aluminum thiophosphate (AlPS4) in C2/m, isolated sheet, 1 layer
functional: r²SCAN+D3(BJ)
directionally averaged hole effective mass (harmonic mean): 1.190 m_e

CuZnHgBTe4 in I-4
functional: LDA
directionally averaged hole effective mass (harmonic mean): 0.155 m_e

CsMg4SbBi2 in P4/mmm
functional: mBEEF
directionally averaged hole effective mass (harmonic mean): 0.285 m_e

Cd2SrBr6 in P-62m
functional: AM05
remark: doubtful
directionally averaged hole effective mass (harmonic mean): 1.522 m_e

HfTeSe4 in C2/m
functional: rVV10
directionally averaged hole effective mass (harmonic mean): 0.140 m_e

YIn2AlN4 in I-4
functional: AM05
remark: doubtful
directionally averaged hole effective mass (harmonic mean): 2.169 m_e

Ba2AuP in Fm-3m
functional: PBEsol
directionally averaged hole effective mass (harmonic mean): 0.214 m_e
Voigt–Reuss–Hill shear modulus: 24.99 GPa
VRH-averaged elastic modulus E: 62.96 GPa
C11: 83.78 GPa
C12: 23.67 GPa

W3MoO12 in I4mm, -1% biaxial strain in the (110) plane
functional: PBEsol
remark: doubtful
directionally averaged hole effective mass (harmonic mean): 1.645 m_e

Sc2AlN3 in C2/m
functional: PBEsol
remark: doubtful: the gap is so narrow that the bands may be inverted
directionally averaged hole effective mass (harmonic mean): 0.409 m_e

LaYGeMoO8 in I-4
functional: r²SCAN
directionally averaged hole effective mass (harmonic mean): 2.505 m_e
highest Γ-point phonon frequency of the simulation cell: 887.5 1/cm

Li2GeSe3 in Imm2
functional: r²SCAN
directionally averaged hole effective mass (harmonic mean): 0.948 m_e

Sc3InSe3S3 in R3, 1 + 1 superlattice
functional: r²SCAN
directionally averaged hole effective mass (harmonic mean): 0.553 m_e

Al6PSb5 in Pmm2
functional: r²SCAN
directionally averaged hole effective mass (harmonic mean): 0.283 m_e

MgZn3Te2SSe in Amm2
functional: r²SCAN+rVV10
directionally averaged hole effective mass (harmonic mean): 0.304 m_e
excess enthalpy over a mechanical mixture of Amm2 MgZn3S3Se and Amm2 MgZn3Te3Se: -3.571 meV/atom

YZnAsO in P4/nmm
functional: LDA
directionally averaged hole effective mass (harmonic mean): 0.308 m_e

hafnium tetrachloride (HfCl4) in P2/c, +2% biaxial strain in the (001) plane
functional: LDA
remark: doubtful
directionally averaged hole effective mass (harmonic mean): 1.747 m_e